Calculated properties

Within r²SCAN shifted to the HSE06 gap+SOC, Ca₃BiP (#11) is found to have a RI (long-wavelength limit) of 3.03, a high-frequency dielectric constant of 9.17, a 589 nm refractive index of 3.52, a double refraction at long wavelengths of 0.079, a birefringence at 589 nm of 0.591 and a direct optical absorption onset E_onset at 1 μm⁻¹ of 0.96 eV.
Within DFT (r2SCAN), Mg₅Au₆Ga (#71) is found to have a DOS at E_F of 0.26 per eV per atom.